Calculated properties

We ran r²SCAN on rhombohedral BaTcF6 in R-3 and found that its ΔEf is -3.22 eV/atom.
We ran r²SCAN on Fe2CuZn in Cmm2 and found that its ΔEf is 0.01 eV/atom.
We ran SevenNet-l3i5 (machine-learned potential) on Cs2Ga2As2O in C2/m and found that its ΔEf is -0.79 eV/atom.
When BaWO4 (I41/a) is measured, the formation enthalpy is -402 kcal/mol, or -2.91 eV/atom (298 K). When tetragonal barium tungstate is calculated with r2SCAN+rVV10, the ΔEf is -2.90 eV/atom.
When monoclinic V10Mo in C2/m is calculated with r²SCAN, the ΔEf is -0.04 eV/atom.
We ran r²SCAN on orthorhombic KBaGa in Cmcm and found that its ΔEf is -0.27 eV/atom.
When tetragonal ZrIr2In in I4/mmm is calculated with HSE, the ΔEf is -0.82 eV/atom.
When rhombohedral Sc3Ni8Au in R3m is calculated with r²SCAN, the ΔEf is -0.46 eV/atom.
When NiAs-type IrSn is calculated with r²SCAN, the ΔEf is -0.27 eV/atom.
When tetragonal Mg4La2AlInO2 in I4/mmm is calculated with vdW-DF-C09, the ΔEf is -1.18 eV/atom.
We ran r²SCAN on monoclinic La2PdSn2 in C2/m and found that its ΔEf is -0.94 eV/atom.
When cubic Mg4La4Li3CdIn4 in P-43m is calculated with GGA-PBEsol, the ΔEf is -0.34 eV/atom.
When Zr8Pd3Ag in P4/mmm is calculated with r²SCAN, the ΔEf is -0.39 eV/atom.
We ran r2SCAN+rVV10 on rhombohedral GaAlSi6As2 in R3m and found that its ΔEf is -0.17 eV/atom.
When monoclinic Tl3YAc2Te6 in C2/m is calculated with r2SCAN+rVV10, the ΔEf is -1.29 eV/atom.
We ran r2SCAN+U on NaMgUCl6 in P-31c and found that its ΔEf is -2.16 eV/atom.
We ran r²SCAN on Ti2MnIr in P4/mmm and found that its ΔEf is -0.65 eV/atom.
When tetragonal HfPd2 in I4/mmm is calculated with r²SCAN, the ΔEf is -0.82 eV/atom.
When Sr2IrPtCN in F222 is calculated with r²SCAN, the ΔEf is -0.59 eV/atom.
We ran r²SCAN on orthorhombic Cs2LiAsO4 in Cmc21 and found that its ΔEf is -1.94 eV/atom.
We ran r²SCAN on trigonal Ca2In6Sn in P-3m1 and found that its ΔEf is -0.32 eV/atom.
When cubic ScRhNiCu in F-43m is calculated with HSE, the ΔEf is -0.50 eV/atom.
When monoclinic Mg3Zr2TaN6 in C2/m is calculated with r²SCAN, the ΔEf is -1.48 eV/atom.
We ran r2SCAN+rVV10 on K4Au2IBr in P2/m and found that its ΔEf is -0.98 eV/atom.
We ran r2SCAN+U+rVV10 on trigonal CsTlMoBr6 in P-31c and found that its ΔEf is -1.04 eV/atom.
We ran r²SCAN on orthorhombic Mg5TiPt6 in Immm and found that its ΔEf is -0.93 eV/atom.
When monoclinic Ca3Ag4In2 in C2/m is calculated with r²SCAN, the ΔEf is -0.36 eV/atom.
When TiNbAu in P4/nmm is calculated with rev-vdW-DF2, the ΔEf is -0.31 eV/atom.
When cubic AgPoF6 in Fm-3m is calculated with r²SCAN, the ΔEf is -1.90 eV/atom.
We ran r²SCAN on tetragonal Ta4ZnB in P4/mcc and found that its ΔEf is -0.35 eV/atom.
We ran HSE on trigonal TiTaWRu3 in P3m1 and found that its ΔEf is -0.34 eV/atom.
Measurements on Ag2WO4 (phase not stated) find a formation enthalpy of -221.2 kcal/mol, or -1.37 eV/atom (298 K). We ran r2SCANh on orthorhombic silver tungstate (Ag2WO4) in Pnn2 and found that its ΔEf is -1.40 eV/atom.